compound, symmetry, theory, "unit-cell volume (hexagonal axes, 57 atoms) [Å³]", volume per atom [Å³]
rhombohedral Y6Zr3N8F2, "R-3m, #166", r2SCAN+rVV10, 767.2, 13.46